[r2SCAN] Ba3SrCo2Pd2N2 [Fmmm]: average distance d_avg from Ba to the 2 nearest atoms = 2.852 angstrom